Computed values

monoclinic Y4PNS2 [P2/m, #10]
functional: rev-vdW-DF2
unit-cell volume (Z = 1): 157.6 Å³

cubic intermetallic Ta5W3 [Im-3m, #229]
functional: r2SCAN+D3(BJ)+SOC
unit-cell volume (Z = 2): 270.1 Å³
volume per atom: 16.88 Å³

monoclinic intermetallic CoAu5 [C2/m, #12]
functional: PET-OMat-S (machine-learned potential)
unit-cell volume (Z = 2): 203.4 Å³
volume per atom: 16.95 Å³

In2TeSe [P-3m1]
functional: PET-OMAD-S+D3(BJ) (machine-learned potential)
unit-cell volume (8 atoms): 240.9 Å³